DFT results

| Crystal | Symmetry | Functional | Remark | Formation energy per atom [eV/atom] |
|---|---|---|---|---|
| Fe6AlGaSi4 | P6/mmm | DFT-HSE06 | doubtful | -0.08 |
| NbSi | Pnma | DFT-r2SCAN | - | -0.59 |
| ZnLaSn | P4/nmm | optB86b-vdW | - | -0.61 |
| ScHfO2 | P6_3/mmc | OFR2 | - | -2.62 |
| TiMo3N4 | Pm-3m | DFT-r2SCAN | - | -0.58 |
| MgLi2SiS2Se2 | C2 | MS0 | - | -1.19 |
| HoWO4Br | P-1 | DFT-r2SCAN | - | -2.76 |
| Rb2AgPS4 | P-1 | r2SCAN+D4+SOC | doubtful: it includes the strain energy of another functional's geometry | -0.93 |
| Am2AuP2O | C2/m | DFT-r2SCAN | - | -1.59 |
| Mg7Cd8SnSi16P32 | P2 | HSEsol | - | -0.34 |
| SrScZn17 | R3m | DFT-r2SCAN | - | -0.19 |
| Ba8RhAu3 | C222 | DFT-r2SCAN | - | -0.50 |